First-principles data

the study of a defect (r²SCAN, along one configuration coordinate) predicts that a tungsten-for-tantalum substitution (W$_{\mathrm{Ta}}$) in M'-yttrium tantalate has a defect emission linewidth (FWHM) at room temperature of 0.65 eV and a defect Huang-Rhys factor S of 10.1.
the study of a defect (r²SCAN+rVV10, along one configuration coordinate) predicts that Mn on Te's site in Te7O6F30 (R-3) has a defect emission linewidth (FWHM) at room temperature of 0.53 eV and a defect Huang-Rhys factor S of 9.1.